Simulation summary

Compound	Symmetry	Method	Result
orthorhombic DyAlO₃	-	r²SCAN	conventional cell volume (Z = 4) 202.8 Å³
cubic Li₂BeSn	F-43m	TM	conventional cell volume (16 atoms) 228.1 Å³